OFR2 gives monoclinic V2ZrHfC3N [P2/m] (remark: doubtful: it includes the strain energy of another functional's geometry) a mixing enthalpy with respect to R-3m Hf2V2C3N and R-3m Zr2V2C3N of 0.983 meV per atom.